First-principles data

r2SCAN+rVV10 predicts that non-crystalline La0.56Hf0.44O1.41N0.21 (remark: a learned potential made the glass; this method failed its lab check; its conductivities tend to be low) has a harmonic Allen-Feldman heat conductivity at 300 K of 0.730 W m⁻¹ K⁻¹ and a thermal diffusivity at 300 K of 0.332 mm²/s.
r2SCAN+rVV10 gives amorphous Ge29Sb7Te64 (remark: a learned potential made the glass; this method failed its lab check; its conductivities tend to be low) a harmonic Allen-Feldman heat conductivity at 300 K of 0.139 W m⁻¹ K⁻¹ and a thermal diffusivity at 300 K of 0.117 mm²/s.
r2SCAN+rVV10 predicts that non-crystalline SnO2-In2O3 (molar ratio 83:17) (remark: a learned potential made the glass; this method failed its lab check; its conductivities tend to be low) has a harmonic Allen-Feldman heat conductivity at 300 K of 0.826 W m⁻¹ K⁻¹ and a thermal diffusivity at 300 K of 0.332 mm²/s.
r2SCAN+rVV10 predicts that amorphous Si79Ca21 oxide (remark: a learned potential made the glass; this method failed its lab check; its conductivities tend to be low) has a harmonic Allen-Feldman heat conductivity at 300 K of 0.850 W m⁻¹ K⁻¹ and a thermal diffusivity at 300 K of 0.477 mm²/s.
r2SCAN+rVV10 predicts that non-crystalline SiO2–CaO–P2O5–Al2O3 (66.7 mol% SiO2, 20.3 mol% CaO, 9.6 mol% P2O5, 3.4 mol% Al2O3) (remark: a learned potential made the glass; this method failed its lab check; its conductivities tend to be low) has a harmonic Allen-Feldman heat conductivity at 300 K of 0.780 W m⁻¹ K⁻¹ and a thermal diffusivity at 300 K of 0.426 mm²/s.
r2SCAN+rVV10 predicts that amorphous Sb27Ge5Te56S12 (remark: a learned potential made the glass; this method failed its lab check; its conductivities tend to be low) has a harmonic Allen-Feldman heat conductivity at 300 K of 0.150 W m⁻¹ K⁻¹ and a thermal diffusivity at 300 K of 0.127 mm²/s.